{"compound": "erbium arsenide", "space_group": "Fm-3m", "method": "PBEsol", "remark": "not the ground state", "magnetic moment per formula unit [μB]": 2.76}
{"compound": "tetragonal ZnV2O4", "method": "AM05", "magnetic moment per formula unit [μB]": 0.00}
{"compound": "beryllia", "space_group": "P63/mmc", "method": "r2SCAN", "magnetic moment per formula unit [μB]": 0.00}
{"compound": "MgTi2Au", "space_group": "F-43m", "method": "r2SCAN", "magnetic moment per formula unit [μB]": 3.06}
{"compound": "Bi7Ga16WS32", "space_group": "I4", "method": "r2SCAN", "remark": "the magnetic order is undecided", "magnetic moment per formula unit [μB]": 3.00}
{"compound": "Zr6SnSi2", "space_group": "P4/ncc", "method": "r2SCAN", "magnetic moment per formula unit [μB]": 0.00}
{"compound": "Ga2AlAsTe3", "space_group": "Cm", "method": "r2SCAN", "magnetic moment per formula unit [μB]": 0.00}
{"compound": "Cs4RuO4", "space_group": "C2/m", "method": "PBEsol", "remark": "other calculations of this phase find no net moment", "magnetic moment per formula unit [μB]": 2.00}
{"compound": "TiNi2ZnSb2", "space_group": "R3m", "method": "r2SCAN", "magnetic moment per formula unit [μB]": 0.00}
{"compound": "YWN3", "space_group": "Pna21", "method": "r2SCAN", "magnetic moment per formula unit [μB]": 0.00}
{"compound": "BaCrF5", "space_group": "P212121", "method": "r2SCAN", "magnetic moment per formula unit [μB]": 0.00}
{"compound": "Au2Cd3", "space_group": "P-3m1", "method": "r2SCAN", "magnetic moment per formula unit [μB]": 0.00}
{"compound": "Sr3Ni2O6", "space_group": "I4/mmm", "method": "r²SCAN+U", "magnetic moment per formula unit [μB]": 0.00}
{"compound": "AlAsSe3", "space_group": "Cmc21", "method": "optB88-vdW", "magnetic moment per formula unit [μB]": 0.00}
{"compound": "RbKSn2O3", "space_group": "P213", "method": "r²SCAN+rVV10", "magnetic moment per formula unit [μB]": 0.00}
{"compound": "LiPdH", "space_group": "P4/mmm", "method": "PBE", "magnetic moment per formula unit [μB]": 0.00}